Simulation summary

[HSE06] wurtzite GaN (P63mc), Be on Ga's site next to Zn on Ga's site: pair binding energy (E_F = E_v + E_g/2, positive if bound) = -0.45 eV, pair binding energy (n-type limit, E_F = E_c, positive if bound) = -0.45 eV, pair binding energy (neutral pair from neutral constituents, positive if bound) = 0.26 eV
[HSE06] 4H-SiC, aluminum–vacancy defect pair (Al_Si–V_Si) (remark: Al_Si–v_Si(0) can rearrange into a lower defect; Al_Si–v_Si can rearrange into a lower defect; v_Si can rearrange into a lower defect): pair binding energy ((Al_Si–V_Si)^{0} from Al_Si^{0} + V_Si^{0}, positive if bound) = 0.35 eV
[PBE0] monoclinic InGaZnO4 (#10), aluminum–fluorine defect pair (Al_Zn–F_i), modeled as an ordered alloy (remark: the host may rearrange around Al_Zn–F_i(+1); F_i can rearrange into a lower defect): pair binding energy ((Al_Zn–F_i)^{1+} from Al_Zn^{1+} + F_i^{0}, positive if bound) = 0.34 eV
[HSE06] monoclinic HfO2, barium–barium defect pair (Ba_Hf–Ba_Hf) (remark: Ba_Hf–Ba_Hf(-2) has rearranged away from the named sites; the host may rearrange around Ba_Hf(0)): pair binding energy ((Ba_Hf–Ba_Hf)^{2-} from Ba_Hf^{2-} + Ba_Hf^{0}, positive if bound) = 1.34 eV